crystal  symmetry  case  measured  method  ΔEf [eV atom⁻¹]
intermetallic Sc4ZrAu  P4/mmm, tetragonal  -  -  r²SCAN+SOC  -0.27
NaCl-type YbTe  -  -  -  DFT (PBEsol)  -1.55
zinc-blende CuBr  -  -  formation enthalpy -104.6 kJ/mol (sphalerite)  B3LYP  -0.56
PuHI2  R3m, rhombohedral  -  -  r²SCAN+rVV10  -1.22
Co4Si  P-1  -  -  r2SCAN meta-GGA  -0.12
hafnium titanium manganese boride Hf2Ti6MnB18  R-3m, rhombohedral  -  -  r2SCAN meta-GGA  -0.98
C6H12MnO14P2  P-1, triclinic  -  -  r²SCAN+U+rVV10  -1.18
intermetallic Au2AgGa  I4/mmm, tetragonal  -  -  r2SCAN meta-GGA  -0.06
Ca2Sr2IrO6  R-3c, rhombohedral  randomly mixed alloy  -  r2SCAN meta-GGA  -2.53
CdGeP2 chalcopyrite  -  -  formation enthalpy -97.2 kJ/mol  DFT (PBEsol)  -0.10
palladium selenide Pd2Se  Pnma, orthorhombic  -  -  r2SCAN meta-GGA  -0.18
Ge3S2BrCl  Cm  -  -  PET-OMat-S (machine-learned potential)  -0.49
bismuth tin selenide BiSn3Se6  P21/m, monoclinic  -  -  r²SCAN+rVV10  -0.38
lithium yttrium sulfide LiY5S8  I-4, tetragonal  -  -  r2SCAN meta-GGA  -2.28
intermetallic BaMgGa3  I-4m2, tetragonal  -  -  PET-MAD-S 1.6 (machine-learned potential)  -0.47
barium strontium aluminum silicide Ba2SrAlSi2  Ibam, orthorhombic  -  -  r2SCAN meta-GGA  -0.38